Computed values

Within hybrid DFT (HSE06), VRuCo2 in P4/mmm, No. 123 is found to have a unit cell volume of 45.34 Å³ and a number of formula units Z of 1.
Co2Ni2CuPd3 in Pmm2, No. 25 was studied in SevenNet-l3i5 (machine-learned potential), where its unit cell volume equals 101.4 Å³ and its number of formula units Z equals 1.
Within DFT (r2SCAN), HfPdCu in I4mm, No. 107 is found to have a unit cell volume (Z = 2) of 95.41 Å³.
Within DFT (r2SCAN), HoAu in Cmcm is found to have a unit cell volume (Z = 4) of 185.0 Å³.
Cs3RhH4 in I4/mmm was studied in DFT (r2SCAN), where its unit cell volume (Z = 2) equals 347.2 Å³.
Within PET-MAD-S 1.6 (machine-learned potential), InBr in Fm-3m is found to have a unit cell volume (8 atoms) of 288.3 Å³.
Rh2Ni3 in I4/mmm, No. 139 was studied in SOGGA, where its unit cell volume equals 116.1 Å³ and its number of atoms in the cell equals 10.
Within SevenNet-l3i5 (machine-learned potential), YFe3 in R-3m is found to have a unit cell volume (hexagonal axes) of 554.3 Å³, a number of formula units Z of 9 and a volume per atom of 15.40 Å³.
Zr2ZnN in Cmcm, No. 63 was studied in DFT (r2SCAN), where its unit cell volume (16 atoms) equals 249.7 Å³ and its volume per atom equals 15.61 Å³.
In4SiO8 in C2/m, No. 12 was studied in DFT (r2SCAN), where its unit cell volume equals 338.3 Å³ and its number of formula units Z equals 2.
Within SevenNet-0 (machine-learned potential), ZrCuSiAs-type LaZnAsO is found to have a unit cell volume (8 atoms) of 154.7 Å³.
Within r2SCAN+D3(BJ), NbMo3Se8 in Pmm2, No. 25 is found to have a unit cell volume (12 atoms) of 249.1 Å³.